Calculations on Hg2GeBi4 in Pm with r2SCAN+rVV10 yield a total magnetic moment of 0.00 μB/formula unit.
Calculations on MnV2O4 in Fd-3m with HSE06+D3 (remark: D3 may have made this false) yield a net moment of 3.00 μB/formula unit.
With DFT-LDA, we obtain for Fe3TlCd2 in P4/mmm (remark: another spin order may be lower) a magnetic moment per formula unit of 7.26 μB.
With r²SCAN, we obtain for CoZnH3 in Pm-3m a net magnetic moment of 0.00 μB per formula unit.
With HSE, we obtain for LiUSiO5 in Cc a total spin moment of 0.00 μB per formula unit.
Calculations on CsLiWO4 in F-43m with r²SCAN yield a net moment of 0.00 μB/formula unit.
Calculations on Ca2AgO3 in C2/c with r²SCAN yield a total spin moment of 0.00 μB per formula unit.
Calculations on Ba17Ca9CrO27 in Cm with PBE0 (remark: the magnetic order is undecided) yield a total spin moment of 4.00 μB per formula unit.
Calculations on HoPd4Au3 in I4/mmm with vdW-DF3-opt2 (remark: 4f moments left out) yield a total magnetic moment per formula unit of 0.00 μB.
Calculations on Sr2MnPt2O7 in P-421m with r²SCAN (remark: another spin order may be lower) yield a net magnetic moment of 3.0 μB/formula unit.
With r²SCAN, we obtain for La6MgGe2 in Immm a total spin moment per formula unit of 0.95 μB.
Calculations on L12 AuNi3 with HISS (remark: another spin order may be lower) yield a total magnetic moment per formula unit of 2.56 μB.
With GGA-PBE, we obtain for Mn3S4 in Fd-3m (remark: not the ground state) a magnetic moment of 12.06 μB/formula unit.
Calculations on CsPtNiF5 in Imma with r²SCAN yield a magnetic moment of 0.00 μB per formula unit.
With r²SCAN, we obtain for Co3Pt in Pm-3m a total magnetic moment of 6.38 μB per formula unit.
Calculations on Mg3Ge2O5(OH)4 in P31m with r²SCAN yield a total spin moment per formula unit of 0.00 μB.
With r2SCAN+rVV10, we obtain for CoTeI in Pmmn a total magnetic moment per formula unit of 0.00 μB.
Calculations on Cu3O4 in Cmmm with r2SCAN+U yield a total magnetic moment of 1.00 μB per formula unit.
Calculations on BiInTe in Pnma with r²SCAN yield a magnetic moment of 0.00 μB per formula unit.
Calculations on Sr2ZrMnO6 in P4/mmm with r²SCAN (remark: not the ground state) yield a total magnetic moment per formula unit of 3.00 μB.
With r²SCAN, we obtain for Li2ZrV2O5 in P-1 a total magnetic moment of 0.00 μB/formula unit.
Calculations on MgCr2Pt9 in Cmmm with r²SCAN yield a magnetic moment of 0.00 μB per formula unit.
Calculations on Ni3TeO6 in R3 with GGA-PBE (remark: not the ground state) yield a total magnetic moment of 5.99 μB per formula unit.
Calculations on FePtNi2 in Pmm2 with GGA-PBEsol (remark: another spin order may be lower) yield a total spin moment per formula unit of 4.70 μB.
With r2SCAN+rVV10, we obtain for NaTlTeO3 in Iba2 a net moment per formula unit of 0.00 μB.
Calculations on CeCoH5 in Cmcm with r²SCAN yield a net moment per formula unit of 0.00 μB.
With r2SCAN+rVV10, we obtain for LaNpBr6 in P-6 a magnetic moment of 0.00 μB/formula unit.
With r²SCAN, we obtain for NbMnFeAl in F-43m a net magnetic moment of 4.99 μB/formula unit.
Calculations on Cs2AgInCl6 double perovskite in Fm-3m with r2SCAN+rVV10 yield a total spin moment of 0.00 μB per formula unit.
With r2SCAN+U+rVV10, we obtain for C4H6NiO6 in P21/c a total magnetic moment of 0.00 μB/formula unit.
Calculations on LiF in P63/mmc with HSE yield a magnetic moment of 0.00 μB per formula unit.
Calculations on CoFe in R-3m with GGA-PBEsol yield a total spin moment per formula unit of 3.86 μB.